[r²SCAN shifted to the HSE06 gap + spin-orbit coupling] Ca2Pb (Pnma): n_a(589 nm) = 3.73, refractive index for 589 nm light polarised parallel to the b-axis = 3.80, refractive index n_c at 589 nm = 4.03